r2SCAN + SOC predicts that electrons in Sr3Lu2O6 (I4/mmm) has a max. power factor/τ (Seebeck magnitude ≥ 100 μV/K, T = 300 K) of 3.1 ×10¹⁰ W/(m K² s).
BEEF-vdW predicts that Sc3IrZn2 (I4/mmm) has a DOS near EF (about ±0.4 eV) of 0.622 states/eV per atom.
r2SCAN+rVV10 predicts that C12H14Cl4N4O2Pt (P-1) has an electron effective mass at 8° from [01−1] of 1.9 mₑ, an electron effective mass at 19° from [011] of 9.2 mₑ and an effective mass of electrons at an angle of 6° to the crystallographic a axis of 18 mₑ.
vdW-DF2 gives CaScZn4 (Pmmm) (-1% biaxial strain in the (001) plane) a DOS near EF (about ±0.2 eV) of 0.655 states/eV per atom, an E_strain of 1.385 meV/atom and a mean in-plane stress σ∥ (positive = tensile) of -1.130 GPa.
r2SCAN+rVV10 shifted to the HSE06 gap predicts that RbCaCl3 (rubidium calcium chloride) (I4/mcm) has a direct absorption onset at α = 1 μm⁻¹ of 6.84 eV, a computed E_onset − Eg of 0.11 eV, a direct absorption onset at α = 10 μm⁻¹ of 7.39 eV, an α at 589 nm (direct transitions only) of 0.00 per μm and a photovoltaic efficiency limit of a 0.5 μm film from direct optical transitions of 0.0 %.
PET-OMAD-S (machine-learned potential) gives SnPbGe4S2Te4 (Cm) (+1.5% biaxial strain in the (001) plane) an E_strain of 1.852 meV/atom and a mean in-plane stress σ∥ (positive = tensile) of 0.756 GPa.
r2SCAN predicts that RuNb2O6 (Pbcn) has a density ρ of 6.31 g/cm^3, a decomposition energy ΔEd (compound minus competing phases) of 31 meV/atom and an energy of cohesion of 6.44 eV/atom.
r2SCAN+U gives Na2PbNpI8 (P2/m) a nearest-neighbour bond length d(Np–I) of 3.01 Å, a nearest-neighbour bond length d(Na–I) of 3.07 Å and a nearest-neighbour bond length d(Pb–I) of 3.15 Å.
r2SCAN+rVV10 with HSE06 band edges predicts that W_Mo in WMoTe2Se2 (P-6m2) (in the growth regime where the defect forms most readily) has a formation energy for EF in the middle of the band gap of 0.10 eV.
r2SCAN+U+rVV10 predicts that KTlFeBr5 (C2/c) has an energy above the hull (EAH) of 77 meV/atom, a density ρ of 4.25 g/cm^3 and a formation energy per atom including spin-orbit coupling of -0.997 eV/atom.
r2SCAN+rVV10 predicts that RhPBr2 (P3m1) has an in-plane (ab) hole effective mass of 1.4 mₑ and a hole effective mass along c of 2.5 mₑ.
r2SCAN gives Hg3OCl4 (P213) a one-dimensional r.m.s. amplitude of vibration of mercury atoms at 0 K of 0.043 Å, a one-dimensional r.m.s. amplitude of vibration of oxygen atoms at 0 K of 0.067 Å and a one-dimensional r.m.s. amplitude of vibration of chlorine atoms at 0 K of 0.069 Å.